Formula; Symmetry; Functional; AFQMC correction to E_coh [eV/atom]
AlSiCN; Pmn21; AFQMC on cohesion (against r²SCAN); 0.03
LiBeAs; P4/nmm; AFQMC on cohesion (against r²SCAN+rVV10); -0.14
Ca₂C₃; C2/m; AFQMC on cohesion (against r²SCAN); -0.25
CdIn₂GeN₄; I-42m; AFQMC on cohesion (against r²SCAN); 0.12
rock-salt YN; Fm-3m; AFQMC on cohesion (against r²SCAN); 0.09